{"compound": "Ba2CaF8", "space_group": "Cm, #8", "method": "r2SCAN", "S_vib at 50 K [J/(mol K)]": 33, "S_vib at 100 K [J/(mol K)]": 109, "S_vib at 200 K [J/(mol K)]": 244, "S_vib at 298 K [J/(mol K)]": 340, "S_vib at 600 K [J/(mol K)]": 524, "S_vib at 1000 K [J/(mol K)]": 661}
{"compound": "ZrRu3C", "space_group": "Pm-3m, #221", "method": "r2SCAN", "S_vib at 50 K [J/(mol K)]": 6.5, "S_vib at 100 K [J/(mol K)]": 34.5, "S_vib at 200 K [J/(mol K)]": 89.5, "S_vib at 298 K [J/(mol K)]": 129.5, "S_vib at 600 K [J/(mol K)]": 209.0, "S_vib at 1000 K [J/(mol K)]": 271.0}
{"compound": "Ca3Ta2O8", "space_group": "I41/a", "method": "r2SCAN", "S_vib at 50 K [J/(mol K)]": 16, "S_vib at 100 K [J/(mol K)]": 65, "S_vib at 200 K [J/(mol K)]": 172, "S_vib at 298 K [J/(mol K)]": 263, "S_vib at 600 K [J/(mol K)]": 459, "S_vib at 1000 K [J/(mol K)]": 618}
{"compound": "orthorhombic ZnSiN2", "space_group": "Pna2_1, #33", "method": "r2SCAN", "S_vib at 50 K [J/(mol K)]": 2.0, "S_vib at 100 K [J/(mol K)]": 10.4, "S_vib at 200 K [J/(mol K)]": 32.4, "S_vib at 298 K [J/(mol K)]": 54.0, "S_vib at 600 K [J/(mol K)]": 107.2, "S_vib at 1000 K [J/(mol K)]": 153.6}